First-principles data

[r2SCAN] cadmium mercury zinc telluride Cd3HgZn2Te6 in P3m1, No. 156: volume of the unit cell = 396.0 Å³, number of formula units Z = 1
[PBEsol] NiAs-type STi: unit cell volume (4 atoms) = 57.07 Å³, volume per atom = 14.27 Å³
[r2SCAN] lanthanum manganese iridium germanide LaMnIrGe2 in I-4m2, No. 119: unit cell volume (10 atoms) = 188.4 Å³
[r2SCAN] cotunnite F2Sr: volume of the conventional unit cell (12 atoms) = 176.0 Å³, volume per atom = 14.67 Å³
[PBEsol] Ni6AuCu2Sn3 intermetallic in Immm, No. 71: unit cell volume = 319.5 Å³, number of atoms in the cell = 24, volume per atom = 13.31 Å³
[r2SCAN+rVV10] ordered Sn0.25Ge0.75Te in P3m1, No. 156: cell volume V (8 atoms) = 257.0 Å³, volume per atom = 32.12 Å³
[PBE0] siderite (FeCO3) in R-3c: unit cell volume (hexagonal axes, Z = 6) = 294.3 Å³
[MACE-MPA-0 (machine-learned potential)] antiperovskite Ba3SnO in Pm-3m: conventional cell volume (5 atoms) = 165.8 Å³